DFT results

Calculations on Hf2Pd (I4/mmm) with DFT (r2SCAN) yield a D(EF) with spin-orbit interaction of 0.57 per eV per atom.
With DFT (r2SCAN), we obtain for CaPt2Al (P63/mmc) a D(EF) with spin-orbit interaction of 0.37 per eV per atom and a cohesive energy Ec including the spin-orbit interaction of 4.96 eV per atom.
Calculations on Ti4WIn3 (P4/mmm) with DFT (r2SCAN) yield a D(EF) with spin-orbit interaction of 0.64 per eV per atom.
Calculations on TiAuSi2 (Cmcm) with DFT (r2SCAN) yield a D(EF) with spin-orbit interaction of 0.47 per eV per atom.
Calculations on CaIrB (P-6m2) with DFT (r2SCAN) yield a D(EF) with spin-orbit interaction of 0.40 per eV per atom and a cohesive energy Ec including the spin-orbit interaction of 5.48 eV per atom.
With DFT (r2SCAN), we obtain for CaPt2Sn2 (P4/nmm) a D(EF) with spin-orbit interaction of 0.41 per eV per atom.
Calculations on Fe2IrGa (P4/mmm) with DFT (r2SCAN) yield a D(EF) with spin-orbit interaction of 0.46 per eV per atom.
With DFT (r2SCAN), we obtain for CaPt2Au4 (I4/mmm) a D(EF) with spin-orbit interaction of 0.41 per eV per atom.
Calculations on CoIrAl2 (P4/mmm) with DFT (r2SCAN) yield a D(EF) with spin-orbit interaction of 0.17 per eV per atom and a cohesive energy Ec including the spin-orbit interaction of 5.32 eV per atom.
Calculations on Ba3ScTa2O9 (P-3m1) with DFT (r2SCAN) yield a D(EF) with spin-orbit interaction of 0.22 per eV per atom.
With DFT (r2SCAN), we obtain for Hf2Cr3Co (C2/m) a D(EF) with spin-orbit interaction of 0.71 per eV per atom and a cohesive energy Ec including the spin-orbit interaction of 4.54 eV per atom.
With r2SCAN+rVV10, we obtain for Sc2PTe2 (R-3m) a D(EF) with spin-orbit interaction of 0.48 per eV per atom.
Calculations on HfNbNiP (P2_1/m) with DFT (r2SCAN) yield a D(EF) with spin-orbit interaction of 0.67 per eV per atom and a cohesive energy Ec including the spin-orbit interaction of 6.00 eV per atom.
With DFT (r2SCAN), we obtain for A15 Ti3Sb a D(EF) with spin-orbit interaction of 0.63 per eV per atom.
Calculations on Y3AuC (Pnma) with DFT (r2SCAN) yield a D(EF) with spin-orbit interaction of 0.78 per eV per atom.
With DFT (r2SCAN), we obtain for BaScPt2Zn (I-4m2) a D(EF) with spin-orbit interaction of 0.54 per eV per atom.
Calculations on Hf3Fe (Immm) with DFT (r2SCAN) yield a D(EF) with spin-orbit interaction of 0.65 per eV per atom and a cohesive energy Ec including the spin-orbit interaction of 5.68 eV per atom.
Calculations on Zr2MoPt (P4/mmm) with DFT (r2SCAN) yield a D(EF) with spin-orbit interaction of 0.64 per eV per atom.
With r2SCAN+rVV10, we obtain for CaMgBi3 (Pbcm) a D(EF) with spin-orbit interaction of 0.50 per eV per atom.
Calculations on BaGa2Sn (Pnma) with DFT (r2SCAN) yield a D(EF) with spin-orbit interaction of 0.27 per eV per atom.
With DFT (r2SCAN), we obtain for Ni2PtSb6 (P-31m) a D(EF) with spin-orbit interaction of 0.28 per eV per atom.
Calculations on Ni3SnSe4 (C2) with DFT (r2SCAN) yield a D(EF) with spin-orbit interaction of 0.35 per eV per atom.
With DFT (r2SCAN), we obtain for Ca3AgAu2 (Cmmm) a D(EF) with spin-orbit interaction of 0.60 per eV per atom.
With DFT (r2SCAN), we obtain for Sc3Co2Sn4 (C2/m) a D(EF) with spin-orbit interaction of 0.46 per eV per atom.